CuAuAl$_{2}$S$_{4}$ (copper gold aluminum sulfide) (space group I-42m) | r2SCAN | normalized first moment of the occupied S 3p projected density of states about the VBM: -4.35 eV
FeTa$_{2}$O$_{7}$ (iron tantalum oxide) (space group Cm) | r2SCAN | computed band-gap energy: 0.00 eV
In-Ga compound In$_{3}$Ga$_{11}$ (space group Immm) | r2SCAN | interband ε$_{2}$ at 0.5 eV: 255 | interband ε$_{2}$ at 0.75 eV: 143 | interband ε$_{2}$ at 1 eV: 103 | interband ε$_{2}$ at 1.25 eV: 80 | interband ε$_{2}$ at 1.5 eV: 54 | interband ε$_{2}$ at 2 eV: 25
Ca-Mg-Bi compound CaMg$_{5}$Bi$_{4}$ (space group P-3m1) | r2SCAN | hole effective mass (harmonic mean over directions): 0.112 m₀
AgGa8 (space group I4/mmm) | r2SCAN | reflectivity at 450 nm: 90 % | reflectivity at 550 nm: 91 % | reflectivity at 633 nm: 90 % | reflectivity at 650 nm: 90 %
tetragonal FePd(001) on top of orthorhombic FeP$_{2}$(101) | r²SCAN+rVV10 (remark: this method failed a lab check: work of separation) | work of separation: 4.17 J m⁻²
C15 TaV2 (space group Fd-3m) | r2SCAN | median phonon energy weighted by contribution to the resistivity at 77 K: 16 meV
Ag-In-Ga compound Ag$_{3}$InGa$_{9}$ (space group C2/m) | r2SCAN | Ag 4d projected DOS at the Fermi level (states/eV per Ag atom): 0.062 | In 5s projected DOS at the Fermi level (states/eV per In atom): 0.15 | In 5p projected DOS at the Fermi level (states/eV per In atom): 0.27 | Ga 4s projected DOS at the Fermi level (states/eV per Ga atom): 0.11 | Ga 4p projected DOS at the Fermi level (states/eV per Ga atom): 0.30